Computed values

Task: estimate the DFT-r2SCAN result for Sr2Ag2O3 (I4/mmm).
Answer: total magnetization per formula unit 0.00 μB

Q: What does vdW-DF2 give for NbTaCr2C4 (P2/m) (remark: another spin order may be lower)?
A: The magnetic moment is 3.61 μB per formula unit.

Q: What does DFT-r2SCAN give for TaCoN2 (R-3m)?
A: The magnetic moment is 2.02 μB/formula unit.

Q: What does DFT-r2SCAN give for ScCoSb (F-43m)?
A: The net moment is 0.00 μB/formula unit.

Task: estimate the r2SCAN+rVV10 result for C14 Al2Hf.
Answer: net magnetic moment 0.00 μB/formula unit

Task: estimate the DFT-r2SCAN result for Na2C2 (C2/m).
Answer: net magnetic moment 0.00 μB/formula unit

Task: estimate the DFT-r2SCAN result for FeIr2Si (Cmcm).
Answer: magnetic moment per formula unit 3.94 μB

Task: estimate the DFT-r2SCAN result for V2MnSe3 (P63/mcm).
Answer: magnetic moment per formula unit 0.00 μB

Q: What does DFT-PBEsol give for CoMnGe (P63/mmc)?
A: The net magnetic moment is 2.86 μB/formula unit.

Task: estimate the DFT-r2SCAN result for HgK4O3 (C2/m).
Answer: total magnetic moment 0.00 μB/formula unit

Task: estimate the r2SCANh result for GaV5C2 (Immm).
Answer: magnetic moment 0.00 μB per formula unit

Task: estimate the revPBE result for NiPdCoMn (Pmm2) (remark: another spin order may be lower).
Answer: net moment 6.31 μB/formula unit